DFT results

We ran DFT-r2SCAN on V5GaC2 [Immm] and found that its depth of absorption at 30.4 nm by TDDFT is 18.9 nm, its depth of absorption at 58.4 nm by TDDFT is 8.5 nm, its reflectance at 30.4 nm by TDDFT is 0.42 % and its reflectance at 58.4 nm by TDDFT is 19.7 %.

We ran DFT-r2SCAN on CsCl-type CeAl and found that its depth of absorption at 30.4 nm by TDDFT is 46.0 nm, its depth of absorption at 58.4 nm by TDDFT is 13.6 nm, its reflectance at 30.4 nm by TDDFT is 0.84 % and its reflectance at 58.4 nm by TDDFT is 3.1 %.

We ran DFT-r2SCAN on full-Heusler Fe2TiSi and found that its depth of absorption at 30.4 nm by TDDFT is 9.1 nm, its depth of absorption at 58.4 nm by TDDFT is 8.9 nm, its reflectance at 30.4 nm by TDDFT is 2.17 % and its reflectance at 58.4 nm by TDDFT is 21.6 %.